DFT results

Task: estimate the r2SCAN+rVV10 result for rhombohedral La2PS in R-3m.
Answer: conventional cell volume (hexagonal axes) 317.5 Å³ and number of formula units Z 3

Q: What does DFT (LDA) give for ScGe2SbTe5 in P3m1?
A: The unit-cell volume (Z = 1) is 252.2 Å³.

Task: estimate the r2SCAN+D3(BJ) result for monoclinic Y2S3 in C2/c.
Answer: unit cell volume 508.6 Å³, number of formula units Z 4 and volume per atom 25.43 Å³

Task: estimate the DFT-r2SCAN result for Ti2BC in Cmcm.
Answer: volume of the unit cell (16 atoms) 168.3 Å³ and volume per atom 10.52 Å³

Task: estimate the DFT-r2SCAN result for tetragonal ZrRuZn5 in P4/mmm.
Answer: cell volume V (Z = 1) 116.6 Å³

Task: estimate the EAM (force field) result for cubic Ag in Fm-3m.
Answer: volume of the conventional unit cell (4 atoms) 68.39 Å³ and volume per atom 17.10 Å³

Q: What does PET-OMat-S (machine-learned potential) give for trigonal Ga2Al2NP3 in P3m1?
A: The volume of the conventional unit cell is 145.6 Å³ and the number of formula units Z is 1.

Task: estimate the BEEF-vdW result for hexagonal Zr3Cu2NiGa3 in P-62m.
Answer: cell volume V 147.9 Å³ and number of atoms in the cell 9

Task: estimate the DFT-PBE result for trigonal B6N3As2P in P31m.
Answer: cell volume V (Z = 1) 114.4 Å³ and volume per atom 9.529 Å³

Q: What does r2SCANh give for monoclinic Ag2InAlS2Se2 in C2?
A: The unit-cell volume (16 atoms) is 390.9 Å³.

Q: What does DFT (LDA) give for tetragonal TiIrCu2 in P4/nmm?
A: The unit-cell volume is 102.4 Å³ and the number of formula units Z is 2.

Q: What does DFT-r2SCAN give for 3R-AgInO2?
A: The cell volume V (hexagonal axes, 12 atoms) is 177.0 Å³ and the volume per atom is 14.75 Å³.

Task: estimate the rev-vdW-DF2 result for trigonal Li2TiCl6 in P-31m.
Answer: unit-cell volume 188.9 Å³ and number of formula units Z 1

Q: What does DFT-PBE give for rhombohedral Li8PbO6 in R-3?
A: The volume of the conventional unit cell (hexagonal axes, 45 atoms) is 442.4 Å³.

Q: What does MACE-MPA-0 (machine-learned potential) give for orthorhombic CdZn3 in Pmm2?
A: The unit cell volume is 68.10 Å³ and the number of formula units Z is 1.

Task: estimate the r2SCAN+rVV10 result for Cd2Sn2As3P in C2.
Answer: unit cell volume 435.7 Å³, number of formula units Z 2 and volume per atom 27.23 Å³